Calculated properties

a (10-12)-oriented Zr₂Fe₃Si surface (P6₃/mmc) (Zr-terminated, with 2 Fe, Zr and Fe beneath) was studied in DFT (r2SCAN), where its work function φ equals 3.42 eV.
Within DFT (r2SCAN), RaCuP2O7 (P-1) is found to have a convex hull distance ΔE_hull of 0.0 meV atom⁻¹, a crystal binding energy relative to isolated atoms of 5.33 eV/atom, a density of 5.16 g/cm^3 and a formation energy E_f calculated with spin–orbit coupling (SOC) of -2.418 eV/atom.
Within r2SCAN+rVV10, TaSb₃S₈ (R-3m) is found to have a Ta 5d partial density of states at the Fermi level per eV per Ta atom of 0.80, a Sb 5s partial density of states at the Fermi level per eV per Sb atom of 0.30, a Sb 5p partial density of states at the Fermi level per eV per Sb atom of 0.046 and a S 3p partial density of states at the Fermi level per eV per S atom of 0.31.
NaTlFe₂S₄ (C2) was studied in PET-OMat-S (machine-learned potential), where its E_f equals -0.53 eV/atom.